First-principles data

Crystal  Symmetry  Functional  Result
CoGa2Ir2Mn2V  P-4m2  DFT (r2SCAN)  saturation magnetic polarisation Js 0.54 T; spin polarization of the density of states at the Fermi level 7 %
Ga3Al2N3As2  R3m  PET-OMAD-S (machine-learned potential)  softest optical mode frequency at q = 0 (negative if unstable) 48.41 cm^-1